Simulation summary

* FeMnY2Cl2 [P3m1]: r2SCAN+rVV10 net magnetization 0.07 μ_B/atom
* Ga12ZnAg3 [P4/mmm]: r2SCAN spectral width of the indefinite-permittivity range 0.00 eV, avg. Im ε_inter for λ from 800 to 2500 nm 55
* MnCs2I6 [Fm-3m]: HSE06 net magnetization 0.33 μ_B/atom
* CaZrO3(010) [Pnma] covered by Li2Se(110) [Fm-3m]: r2SCAN+rVV10 W_sep 1.00 J/m², shortest interatomic distance across the interface 1.87 Å, interface dipole 0.94 eV
* NiK4F6 [R-3c]: r2SCAN+U average QTAIM atomic volume of K 19.0 Å3, average QTAIM atomic volume of Ni 8.7 Å3, average QTAIM atomic volume of F 15.5 Å3
* LaTa7O19 [P-6c2]: r2SCAN vibrational Helmholtz free energy at 50 K 69 meV atom⁻¹, vibrational Helmholtz free energy at 100 K 68 meV atom⁻¹, vibrational Helmholtz free energy at 200 K 58 meV atom⁻¹, vibrational Helmholtz free energy at 298 K 41 meV atom⁻¹, vibrational Helmholtz free energy at 600 K -45 meV atom⁻¹, vibrational Helmholtz free energy at 1000 K -215 meV atom⁻¹
* Sn2CaS5 [Pmmn], two-dimensional structure, 1 layer: evGW0@r2SCAN computed direct gap Eg,dir 3.847 eV
* RuRh4 [I4/m]: r2SCAN ε2^inter(0.5 eV) 181, ε2^inter(0.75 eV) 90, ε2^inter(1 eV) 66, ε2^inter(1.25 eV) 62, ε2^inter(1.5 eV) 55, ε2^inter(2 eV) 35
* ScGaB2O6 [R-3]: r2SCAN rms displacement of Sc along c at 298 K 0.062 Å, root-mean-square displacement of scandium perpendicular to the c axis at 298 K 0.065 Å, rms displacement of Ga along c at 298 K 0.063 Å, root-mean-square displacement of gallium perpendicular to the c axis at 298 K 0.058 Å, rms displacement of B along c at 298 K 0.072 Å, root-mean-square displacement of boron perpendicular to the c axis at 298 K 0.061 Å
* LiI [P63mc]: r2SCAN+rVV10 and r2SCAN maximum thickness-shear-mode (TSM) coupling coefficient k² 6.2 %, thin-film piezo coefficient e31f (max.) 0.20 C m⁻², (e31,f²/ε)_max 0.88 GPa
* Pt3Ca2 [Cmce]: r2SCAN real part of the dielectric function at 633 nm 2.5, absorptive part ε2 of the complex permittivity for 633 nm light 14
* CeCsSiS4 [Pnma], (010) surface plane, terminated by a half layer of S over CsCeSiS2: r2SCAN+rVV10 m_loc of the uppermost Ce sites 1.00 Bohr magnetons
* Ga5AlP2As4 [R3], +1.2% uniaxial strain along [1-100]: GAM volume per atom 23.4 Å³ per atom
* Bi3B7O12 [P-1]: r2SCAN minimum boron–oxygen bond distance d_min 1.34 Å, minimum bismuth–oxygen bond distance d_min 2.35 Å
* GdTlNa2I6 [C2]: r2SCAN+rVV10 magnetisation μ0M 0.20 T
* SrP [P-62m]: r2SCAN+rVV10 and r2SCAN maximum thickness-shear-mode (TSM) coupling coefficient k² 0.4 %, thin-film piezo coefficient e31f (max.) 0.14 C m⁻², (e31,f²/ε)_max 0.2 GPa
* Si2CGe [Pmm2]: PBEsol volume per atom 15.4 Å³ per atom
* IrCs2Cl5F [I4mm]: r2SCAN+rVV10 shifted to the HSE06 gap no(589 nm) 1.81, refractive index along the c axis at 589 nm 1.64
* NaLiCaCl4 [Imma]: r2SCAN+rVV10 me* 1.40 m₀
* Cr2W3V3 [Immm], (010) surface plane, 8.5 Å film: r2SCAN (remark: doubtful) DOS within ~0.2 eV of EF 0.750 states/eV per atom
* ordered VSe1.75S0.25 [P3m1], spins alternating (0001) planes: r2SCAN+D3(BJ) DOS within ~0.4 eV of EF 0.467 states/eV per atom, largest single-site spin moment (m_max) 1.268 Bohr magnetons, total energy referenced to the ferromagnetically initialised calculation 6.18 meV per V atom
* Nb2BeRb4Te8 [P-1]: r2SCAN+rVV10 mass density 4.44 g/cm³, E_compound − E_competing phases 60 meV atom⁻¹, E_coh per atom 3.50 eV/atom
* InBa2O3Cl [P4/nmm], (100) surface plane, 6.3 Å film: r2SCAN average nearest-neighbor distance 2.388 Å, z_max − z_min of the slab's atomic positions 4.359 Å, separation of the closest pair of atoms 2.082 Å
* RhMgAgH6 [F-43m]: HSE06+BSE BSE refractive index at 589 nm 2.560